Computed values

crystal, space group, functional, remark, result
Sc2GaN3, P-3m1, DFT-LDA, -, unit cell volume (Z = 1) 62.00 Å³; volume per atom 10.33 Å³
Heusler MnCo2Si, Fm-3m, DFT-LDA, -, unit cell volume 166.9 Å³; number of formula units Z 4
CsLi4Mg2V3Si12O36, C2, r2SCAN meta-GGA, -, unit cell volume (116 atoms) 1528 Å³
Hf4C2GeZn, P-6m2, HISS, -, unit cell volume (Z = 1) 128.7 Å³
Nb2V2GeSi, P4mm, DFT-LDA, -, unit cell volume 86.85 Å³; number of atoms in the cell 6
Ti6PtSb, Pm-3, r2SCAN meta-GGA, -, unit cell volume 133.4 Å³; number of formula units Z 1
K2CeCuAgS4, Cm, r2SCAN meta-GGA, -, unit cell volume (Z = 2) 426.8 Å³; volume per atom 23.71 Å³
HgSbF6, P42/mcm, r2SCAN meta-GGA, -, unit cell volume 259.5 Å³; number of atoms in the cell 16
AlAsO4, P3_121, DFT (PBEsol), -, unit cell volume (18 atoms) 249.4 Å³
CuAlS2, P1, DFT (PBEsol), -, unit cell volume 290.2 Å³; number of formula units Z 4
LaYCuZn, P4mm, N12, -, unit cell volume (Z = 1) 92.18 Å³
warwickite-type MgGaO(BO3), -, r2SCAN meta-GGA, -, unit cell volume (Z = 4) 262.4 Å³
TlAg2BS3, Pmmn, r2SCAN meta-GGA, -, unit cell volume 306.6 Å³; number of atoms in the cell 14; volume per atom 21.90 Å³
KCa6O6(O2), P-1, r2SCAN meta-GGA, -, unit cell volume (60 atoms) 901.2 Å³; volume per atom 15.02 Å³
CaYCu2Ga4, Amm2, SevenNet-0 (machine-learned potential), -, unit cell volume (16 atoms) 291.3 Å³
natisite-type Na2TiGeO5, -, r2SCAN meta-GGA, -, unit cell volume (18 atoms) 226.8 Å³
Cr5B4, P42/mmc, r2SCAN meta-GGA, -, unit cell volume 157.1 Å³; number of atoms in the cell 18
BaCuSi2O6, P4/mmm, r²SCAN+rVV10, -, unit cell volume 280.6 Å³; number of formula units Z 2; volume per atom 14.03 Å³
Sc2InN3, C2/m, LAK, -, unit cell volume 291.0 Å³; number of atoms in the cell 24
KNaCdSn, F-43m, optB88-vdW, -, unit cell volume (Z = 4) 443.4 Å³
RbAs2Cl8, C2/m, r²SCAN+rVV10, -, unit cell volume (22 atoms) 658.5 Å³
Pb2Mo2NO5, P4/mmm, r2SCAN meta-GGA, -, unit cell volume 127.1 Å³; number of formula units Z 1
MgHgZn2SeS3, Cm, OFR2, -, unit cell volume 356.5 Å³; number of formula units Z 2
La6InPb3, Pmm2, HSE06 hybrid DFT, doubtful: it relaxed to a cell whose proportions differ from the given one's by over 8%, unit cell volume 344.6 Å³; number of atoms in the cell 10
LaYS3, P3m1, DFT (PBEsol), -, unit cell volume 120.0 Å³; number of formula units Z 1
HfZr2CN2, Immm, DFT (PBE), -, unit cell volume (Z = 2) 147.7 Å³
ordered Cd0.2Hg0.8S0.6Te0.4, Cm, SevenNet-l3i5 (machine-learned potential), -, unit cell volume 609.6 Å³; number of atoms in the cell 20
Y2Mo3O12, Pbcn, r2SCAN meta-GGA, -, unit cell volume (68 atoms) 1159 Å³; volume per atom 17.05 Å³
CaMg6La, P-6m2, r²SCAN-L, -, unit cell volume (8 atoms) 212.9 Å³
SrMgNiPdSi2, P2/m, r2SCAN meta-GGA, -, unit cell volume (Z = 2) 221.3 Å³
GeSi3C4, R3m, PET-MAD-S 1.6 (machine-learned potential), -, unit cell volume (hexagonal axes) 257.8 Å³; number of formula units Z 3
LN-type ZnSnO3, -, HSE06 hybrid DFT, -, unit cell volume (hexagonal axes) 336.6 Å³; number of formula units Z 6